When barium tungsten oxide-II is calculated with HSE, the computed minimum vertical gap between the valence and conduction bands is 5.26 eV.
We ran HSE on MnV4S8 in C2/m and found that its computed minimum vertical gap between the valence and conduction bands is 1.10 eV.
We ran HSE on C14H11NO2 in P-1 and found that its computed minimum vertical gap between the valence and conduction bands is 3.61 eV and its computed Eg^SOC is 3.56 eV.
We ran HSE on C12H10Dy2O16 in P-1 (remark: 4f levels left out) and found that its computed minimum vertical gap between the valence and conduction bands is 4.72 eV.
When B3O3N in Pmc21 is calculated with HSE, the computed minimum vertical gap between the valence and conduction bands is 9.51 eV.
We ran GW (G0W0 from r2SCAN) on Cd2Zn2TeSe3 in C2 and found that its computed minimum vertical gap between the valence and conduction bands is 1.99 eV, its Z factor at the valence band edge is 0.78, its Z factor at the conduction band edge is 0.81, its computed Eg^SOC is 1.84 eV and its computed smallest same-k valence-to-conduction gap with SOC is 1.84 eV.
When Rb3Pr2HoTe6 in C2/m is calculated with HSE (remark: 4f levels left out), the computed minimum vertical gap between the valence and conduction bands is 2.49 eV.
We ran r2SCAN+U on GaMoF6 in R-3 and found that its computed minimum vertical gap between the valence and conduction bands is 4.40 eV.
We ran r2SCAN+U on KNp(SO4)2 in P-1 and found that its computed minimum vertical gap between the valence and conduction bands is 3.04 eV and its computed Eg^SOC is 2.87 eV.
We ran HSE on C14H18CdO12S2 in P-1 and found that its computed minimum vertical gap between the valence and conduction bands is 3.78 eV and its computed Eg^SOC is 3.68 eV.
We ran HSE on Rb2KUF6 in P21/c and found that its computed minimum vertical gap between the valence and conduction bands is 1.59 eV.
We ran r2SCAN+rVV10 on Sb4Se5S in P21/c and found that its computed minimum vertical gap between the valence and conduction bands is 1.26 eV.